r2SCAN predicts that monoclinic RuOsP4 [No. 10] has an elastic constant (C11) of 432 GPa, an elastic constant (C12) of 136 GPa, an elastic constant (C13) of 126 GPa, an elastic constant (C22) of 346 GPa, an elastic constant (C23) of 47.2 GPa and an elastic constant (C33) of 539 GPa.

r2SCAN gives hexagonal Zr6ZnAs2 [No. 189] a plasma frequency of 2.75 eV, a rms Fermi velocity of 3.32 ×10⁵ m/s, a resistivity times mean free path of 22.3 ×10⁻¹⁶ Ω m², a lowest plasma frequency of 1.91 eV, a highest plasma frequency of 3.94 eV and a resistivity times mean free path along best axis of 11.1 ×10⁻¹⁶ Ω m².

r²SCAN+U+rVV10 predicts that rhombohedral Tl2CaMnCl6 [No. 148] has a field gradient Vzz (Mn) of 0.38 ×10²¹ V/m², a field gradient's asymmetry (Mn) of 0.00, a quadrupole coupling size (Mn) of 3.06 MHz, a highest NQR line (Mn) of 0.917 MHz, a field gradient Vzz (Cl) of 5.30 ×10²¹ V/m² and a field gradient's asymmetry (Cl) of 0.04.

rVV10 predicts that rhombohedral LiAsF6 (lithium hexafluoroarsenate(V)) [No. 148] has a computed band gap of 4.9 eV.

r2SCAN predicts that CsTlF2 [C2/m] has an energy of formation of -2.4 eV per atom.

r²SCAN+U gives monoclinic Ba3Ce2(CO3)5F2 [No. 12] a bulk modulus of 74 GPa.

HSE06 + SOC gives rhombohedral Sb2S3 (diantimony trisulfide) [No. 166] a undoped carriers of each sign (600 K) of 3.4e+16 per cm³ and a undoped carriers of each sign (900 K) of 7.9e+17 per cm³.

r²SCAN+rVV10 predicts that Fm-3m YH2(111) on I4122 CdAs2(100) has a shortest distance across of 2.56 Å and an interface dipole of -1.19 eV.

r2SCAN gives monoclinic La2Ga2Si [No. 12] a states at the Fermi level of 0.60 per eV per atom.

r2SCAN predicts that tetragonal Cu2ZnHfS4 [No. 121] (+1.6% biaxial strain in the (001) plane) has a lowest optical phonon at the zone centre (negative if imaginary) of 67.07 cm⁻¹, a mean electronic relative permittivity of 7.446 and a long-wavelength refractive index (mean over directions) of 2.729.

r²SCAN and r²SCAN+rVV10 predicts that monoclinic BiBr3 (bismuth(III) bromide) [No. 12] has a static permittivity of 12.

r2SCAN predicts that tetragonal La2PdPt3Ga4 [No. 115] has a states at the Fermi level per eV per atom of its element (La 5d) of 0.87, a states at the Fermi level per eV per atom of its element (La 4f) of 0.10, a states at the Fermi level per eV per atom of its element (Pd 4d) of 0.31, a states at the Fermi level per eV per atom of its element (Pt 5d) of 0.29, a states at the Fermi level per eV per atom of its element (Ga 4s) of 0.062 and a states at the Fermi level per eV per atom of its element (Ga 4p) of 0.59.